We ran PBEsol on Ru3NiAl6 [Amm2] and found that its unit cell volume (Z = 2) is 265.6 Å³ and its volume per atom is 13.28 Å³.
When CaIrNiP2 [#119] is calculated with PBEsol, the unit cell volume is 148.0 Å³, the number of formula units Z is 2 and the volume per atom is 14.80 Å³.
When O3-LiCoO2 is calculated with WC, the unit cell volume (hexagonal axes) is 95.48 Å³, the number of formula units Z is 3 and the volume per atom is 7.956 Å³.
When Sr2ZnO3 [#71] is calculated with MS-PBEl, the unit cell volume (Z = 2) is 185.8 Å³ and the volume per atom is 15.49 Å³.
We ran r2SCAN on Na2ScO6Cl [R-3] and found that its unit cell volume (hexagonal axes) is 301.4 Å³ and its number of formula units Z is 3.
We ran SevenNet-l3i5 (machine-learned potential) on δ-TaN [Fm-3m] and found that its unit cell volume is 86.35 Å³ and its number of atoms in the cell is 8.
When Cu2ZnGeS2Se2 [#31] is calculated with SevenNet-l3i5 (machine-learned potential), the unit cell volume (Z = 2) is 332.3 Å³ and the volume per atom is 20.77 Å³.
We ran r2SCAN on CaZn5 [#191] and found that its unit cell volume (6 atoms) is 102.1 Å³.
When SrPbZnO2ICl [Cm] is calculated with PBEsol, the unit cell volume (14 atoms) is 317.4 Å³.
We ran r2SCAN on NaLa7Ru3Rh4Si5 [Imm2] and found that its unit cell volume is 932.8 Å³ and its number of formula units Z is 2.
We ran r2SCAN on Ga2AlB2Sb5 [#160] and found that its unit cell volume (hexagonal axes, 30 atoms) is 737.1 Å³.
When Li3Tm [#225] is calculated with PBE, the unit cell volume is 363.0 Å³ and the number of formula units Z is 4.
We ran MACE-MPA-0 (machine-learned potential) on Ga3AlN3Sb [#38] and found that its unit cell volume (Z = 2) is 237.7 Å³ and its volume per atom is 14.86 Å³.
We ran r2SCAN on ErCoAl3 [#62] and found that its unit cell volume (20 atoms) is 339.8 Å³ and its volume per atom is 16.99 Å³.
When CsNa2SbO4 [#121] is calculated with LDA, the unit cell volume is 273.5 Å³, the number of atoms in the cell is 16 and the volume per atom is 17.09 Å³.
When C7H8BiBr3Te [P21/c] is calculated with r²SCAN+rVV10, the unit cell volume is 1266 Å³ and the number of formula units Z is 4.